Calculated properties

formula  symmetry  functional  unit cell volume [Å³]  number of atoms in the cell
NaBa4Y2B8O18IBr2  P42nm  DFT-r2SCAN  1109  72